Simulation summary

orthorhombic indium sulfide bromide (space group #31)
functional: optB88-vdW
mean atomic volume: 29.7 Å³ per atom

orthorhombic BFeMn (space group #62)
functional: r2SCAN meta-GGA
number of electrons in occupied 3d states per Mn atom: 5.7
EF-referenced center of mass of the occupied Mn 3d partial DOS: -2.30 eV
number of electrons in occupied 3d states per Fe atom: 6.8
EF-referenced center of mass of the occupied Fe 3d partial DOS: -2.49 eV
number of electrons in occupied 2p states per B atom: 2.8
EF-referenced center of mass of the occupied B 2p partial DOS: -4.01 eV

Na3DyCl6 (space group P21/c), O on Cl's site, site 4e at 0.25 0.69 0.42
functional: r2SCAN+rVV10 with HSE06 band edges
unpaired electron count at charge +2: 1
unpaired electron count at charge +1: 0.00
unpaired electron count at charge 0: 1
unpaired electron count at charge -1: 0.00

rhombohedral CaNi2O8P2 (space group #148), neutral O vacancy (1-fold site), 52 atoms per supercell
functional: r2SCAN+rVV10
total spin magnetic moment of the cell: 0.000 Bohr magnetons
maximum local spin moment: 1.703 Bohr magnetons

hexagonal MoNbS4 (space group #187)
functional: r2SCAN+rVV10
bulk modulus: 55 GPa

monoclinic Al(OH)2I·2H2O (space group #15)
functional: r2SCAN+rVV10 shifted to the HSE06 gap
refractive index nb at 589 nm: 1.66
refractive index at 4° from [001] at a wavelength of 589 nm: 1.66
n(589 nm) nearly ⊥ bc: 1.72

tetragonal CaMg6MnO8 (space group #123)
functional: r2SCAN+U shifted to the HSE06 gap
energy at which direct absorption first reaches 1 per micrometre: 5.05 eV
calculated absorption edge offset above Eg: 1.11 eV
energy at which direct absorption first reaches 10 per micrometre: 6.20 eV
optical absorption coefficient for vertical transitions at a wavelength of 589 nm: 0.00 per μm
theoretical maximum power conversion efficiency of a 0.5 μm thick solar cell from direct absorption: 0.0 %

orthorhombic Au3Bi (space group #59)
functional: r2SCAN meta-GGA
number of electrons in occupied 5d states per Au atom: 9.7
EF-referenced center of mass of the occupied Au 5d partial DOS: -4.43 eV
number of electrons in occupied 6s states per Bi atom: 2.0
EF-referenced center of mass of the occupied Bi 6s partial DOS: -11.11 eV
number of electrons in occupied 6p states per Bi atom: 3.2
EF-referenced center of mass of the occupied Bi 6p partial DOS: -3.66 eV

tetragonal FeGe3Y (space group #107)
functional: r2SCAN meta-GGA
ΔEf: -0.35 eV/atom

monoclinic HgI2O2Pb2 (space group #12)
functional: DFT-LDA
lowest ω_opt(Γ) (< 0 if imaginary): 46.68 cm^-1

trigonal As3Ca9N2 (space group #164)
functional: r2SCAN meta-GGA
minimum Ca–N interatomic distance: 2.31 angstrom
minimum Ca–As interatomic distance: 3.36 angstrom

orthorhombic Ba2N3Re (001) (space group #64)
functional: r2SCAN meta-GGA
surface formation energy: 0.47 J/m2

AgScPaS4 (space group Imma)
functional: r2SCAN shifted to the HSE06 gap
calculated absorption edge offset above Eg: 0.10 eV
energy at which direct absorption first reaches 10 per micrometre: 3.85 eV
optical absorption coefficient for vertical transitions at a wavelength of 589 nm: 5.0 per μm
theoretical maximum power conversion efficiency of a 0.5 μm thick solar cell from direct absorption: 27.6 %

HfPtAu (space group P4/nmm)
functional: r2SCAN meta-GGA
Bader partial charge averaged over Hf sites: 1.94 e
Bader partial charge averaged over Pt sites: -1.14 e
Bader partial charge averaged over Au sites: -0.79 e

triclinic ordered InSe0.75S0.25 (space group #1)
functional: HSE06+D3
remark: doubtful: it relaxed to a cell whose proportions differ from the given one's by over 8%
calculated Eg: 2.10 eV

monoclinic Cl2CrO2 (space group #4), pressure: 1.5 GPa
functional: r2SCAN+D3(BJ)
mean atomic volume: 18.7 Å³ per atom